{"formula": "monoclinic LiAlSi₂O₆", "sg": "C2/c", "case": "Al-on-Si antisite", "xc": "r²SCAN with HSE06 band edges", "unpaired-spin count for q = +1": 0.00, "unpaired-spin count for q = 0": 1, "unpaired-spin count for q = -1": 0.00}
{"formula": "orthorhombic MgCd₂S₃", "sg": "Imm2", "case": "native S interstitial", "xc": "r²SCAN with HSE06 band edges", "unpaired-spin count for q = +1": 1, "unpaired-spin count for q = 0": 0.00}
{"formula": "monoclinic SrAl₄O₇", "sg": "C2/c", "case": "native Sr interstitial", "xc": "r²SCAN with HSE06 band edges", "remark": "further charges may be stable", "unpaired-spin count for q = +2": 0.00, "unpaired-spin count for q = +1": 1}
{"formula": "double perovskite La₂ZnTiO₆", "case": "F substitutional on O, Wyckoff 4e, x = 0.34, y = 0.22, z = 0.04", "xc": "r²SCAN with HSE06 band edges", "remark": "further charges may be stable", "unpaired-spin count for q = +1": 0.00, "unpaired-spin count for q = 0": 1}
{"formula": "orthorhombic K₂AgSb", "sg": "Cmcm", "case": "Sn substitutional on Sb", "xc": "r²SCAN+rVV10 with HSE06 band edges", "unpaired-spin count for q = +1": 2, "unpaired-spin count for q = 0": 1, "unpaired-spin count for q = -1": 0.00}
{"formula": "cubic CaPbF₆", "sg": "Fm3̄m", "case": "Li substitutional on Ca", "xc": "r²SCAN with HSE06 band edges", "remark": "further charges may be stable", "unpaired-spin count for q = 0": 1, "unpaired-spin count for q = -1": 0.00}
{"formula": "wurtz-stannite Li₂CdSnS₄", "case": "Sn-on-Li antisite", "xc": "r²SCAN with HSE06 band edges", "unpaired-spin count for q = +3": 0.00, "unpaired-spin count for q = +2": 1, "unpaired-spin count for q = +1": 0.00, "unpaired-spin count for q = -1": 0.00}
{"formula": "tetragonal Cd₃BeS₄", "sg": "I4̄2m", "case": "Ni substitutional on Cd, crystallographic site 2a located at 0, 0, 0", "xc": "r²SCAN with HSE06 band edges", "unpaired-spin count for q = +1": 3, "unpaired-spin count for q = 0": 2, "unpaired-spin count for q = -1": 1}